* TiCuAl₂ in P4/mmm: isotropic Eliashberg theory in r²SCAN r2SCAN superconducting transition temperature from isotropic Eliashberg theory including any spin-orbit correction 0.0 K